First-principles data

formula, space group, case, theory, remark, result
Mn2CoPt9, "P-3m1, No. 164", -, HSE06, not the ground state, calculated bandgap energy 0.00 eV
C11H10Cl2N2O9, "P21212, No. 18", -, r2SCAN+rVV10, -, n(C 2p) per atom summed over filled states 2.7; occupied C 2p band centre relative to the VBM -4.80 eV; n(H 1s) per atom summed over filled states 0.6; occupied H 1s band centre relative to the VBM -5.99 eV; n(O 2p) per atom summed over filled states 4.7; occupied O 2p band centre relative to the VBM -2.67 eV
Sr6GaN5(10-11), "P63/mcm, No. 193", "Sr termination above N, Sr and SrN, from the bulk band edges", HSE06, -, surface electron affinity (EA) 1.62 eV
TaNi2B2, "I4/mmm, No. 139", -, r2SCAN+rVV10, -, atomic volume 9.5 A^3/atom
CuNbO3, "C2/m, No. 12", holes, HSE06 with spin–orbit coupling, "The holes are so heavy that they may hop rather than move in bands, which the calculation assumes", thermopower at 600 K for a doping level of 1e+18 cm⁻³ 826 uV/K; thermopower at 600 K for a doping level of 1e+19 cm⁻³ 628 uV/K; thermopower at 600 K for a doping level of 1e+20 cm⁻³ 429 uV/K; thermopower at 600 K for a doping level of 1e+21 cm⁻³ 229 uV/K
Ce5C6Br3(001), "C2/m, No. 12", "Br termination above Br and Ce and, on the other side, C termination above C", r2SCAN, -, mean surface energy γ 0.70 J/m²; half the trace of the mean surface stress tensor (tensile positive) -0.1 N/m
Na2UW2O10, "P-1, No. 2", -, r2SCAN, -, uranium electric field gradient (Vzz) -76.1 ×10²¹ V/m²; EFG asymmetry parameter η at the U site 1
CsMgH3, "R-3m, No. 166", "Li in an interstitial position, host decomposition products as atomic reservoirs", r2SCAN with HSE06 band edges, further charges may be stable, defect formation energy at mid-gap 0.13 eV
BaGeAs2, "I-42d, No. 122", for T = 300 K, r2SCAN+rVV10, -, cubic force at classical thermal amplitudes (% of harmonic) 20; four-phonon percentage of the total scattering rate of heat-carrying phonons 13; off-diagonal contribution to lattice thermal conductivity in percent 16
ZnCN2(110), "I-42d, No. 122", 6.2 Å thick layer, PBEsol, "doubtful: the cells may differ in a second way, such as a distortion that only some of them made, so their differences needn't come from the stated change", VBM depth below vacuum 6.23 eV
YSc4AlN6, "Pmm2, No. 25", "neutral missing Y atom, simulation box of 48 atoms", DD-RSH-CAM, "doubtful: the moment doesn't fit the electron count, so bands are partly filled on this k-mesh", calculated largest gap near EF 0.396 eV; calculated energy gap between occupied and unoccupied states 0.000 eV; cell spin magnetic moment 1.75 μB; largest on-site spin moment 0.435 μB
Al4GeO8, "P-4m2, No. 115", -, r2SCAN, -, formation energy with respect to competing phases 27 meV/atom
CsDyO2, "R-3m, No. 166", with the lattice vectors of RbDyO2, OFR2, -, mean carrier speed at the Fermi energy 0.567 10⁵ m/s; DOS spin polarization near EF -100 %; largest on-site spin moment 4.761 μB
RbAu, "Pm-3m, No. 221", carriers: holes, "PBEsol, with the gap widened to HSE06's", -, ion-clamped dielectric constant (Eg increased to the HSE06 value) 5.4; static dielectric constant with the band gap corrected to the HSE06 value 9.4
BaTeSe, "C2, No. 5", -, HSE06, -, calculated minimum direct band gap 1.34 eV; calculated SOC-corrected band gap 1.13 eV; calculated Eg^dir (with SOC) 1.24 eV
Aem2 Bi2TeO5(100) contacted by I4/mmm TiGa3(001), -, -, r2SCAN+rVV10 with HSE06 band edges, this method failed a lab check: a barrier's change between two metals on one substrate, n-type barrier height 0.380 eV; p-type barrier height 2.71 eV
RbVO2(SeO4)·3H2O, "P21, No. 4", -, r2SCAN, -, convex hull distance ΔE_hull 1 meV/atom; cohesive energy (E_coh) 4.02 eV/atom; crystal density 2.94 g cm⁻³
Hf2AuB2, "Cmmm, No. 65", -, MS0, doubtful: it includes the strain energy of another functional's geometry, ΔHf -0.77 eV/atom
C6H4BrCu2N5, "Cc, No. 9", -, r2SCAN with spin–orbit coupling, "The undoped crystal's own electrons and holes change the coefficient by 10 μV/K or more up to 10¹⁸ per cm³ at 900 K, and the second set's often at heavier doping and lower temperature too. Those values hang on the gap, and on giving electrons and holes the same relaxation time. r2SCAN usually makes a gap too narrow", intrinsic Seebeck coefficient along the direction of highest electrical conductivity at 600 K -678 uV/K; intrinsic Seebeck coefficient along the direction of highest electrical conductivity at 900 K -679 uV/K; intrinsic thermopower along the second most conductive direction at 600 K 554 uV/K
Au14GaSb, "Amm2, No. 38", 121Sb Mössbauer spectrum, r2SCAN, -, Sb Mössbauer isomer shift with respect to InSb -3.45 mm/s; signed quadrupole coupling constant (QCC) of Sb 3.10 mm/s; antimony electric field gradient (Vzz) -7.07 ×10²¹ V/m²; EFG asymmetry parameter η at the Sb site 0.97
Nb2Ti3Cu4, "P-3m1, No. 164", -, TASK, -, "near-Fermi-level density of states (DOS, window half-width ≈ 0.2 eV) 1.181 states/eV per atom"
CoMn2Ti2S8, C2/m, -, r2SCAN, -, C44 47.1 GPa; C55 24.8 GPa; C66 33.7 GPa; C15 -1.9 GPa; C25 -4.5 GPa; C35 4.0 GPa
pyrochlore Lu2Ti2O7, Fd-3m, "(110) surface, ending in half a plane of LuTi over 2 O", r2SCAN, -, "Ti surface-atom displacement along the outward normal, referenced to the slab center -0.12 Å; Lu surface-atom displacement along the outward normal, referenced to the slab center -0.15 Å"
Mg2GeO4, "Imma, No. 74", "Sb at the Ge position, at the allowed chemical potentials that minimize its formation energy", r2SCAN with HSE06 band edges, further charges may be stable, defect formation energy at mid-gap -0.42 eV